First-principles data

Formula, Symmetry, System, Method, Remark, Result
BaCaO2, Pnma, O self-interstitial (O(i)), r2SCAN with HSE06 band edges, further charges may be stable, ε(−2/0) − E_v 2.00 eV; E_c − ε(−2/0) 2.27 eV
ZrPtNiZn, I-4m2, -, HSEsol, without LO-TO splitting, highest Γ-point phonon frequency 211 cm^-1
LiSr4CuNi2N4, Fmmm, -, "PBEsol+DMFT at 600 K with a fixed double counting, paramagnetic", -, charge gap of the paramagnetic DMFT solution 0.0 eV; DMFT mass enhancement 1/Z 1.70; γ_DMFT per f.u. 11.9 mJ/(mol K²); largest DMFT instantaneous on-site magnetic moment (z component) 1.08 Bohr magnetons; largest PM-state long-lived site magnetic moment along one axis calculated with DMFT 0.30 Bohr magnetons
BaLa2MnS5, I4/mcm, -, r2SCAN, -, incompressibility 59 GPa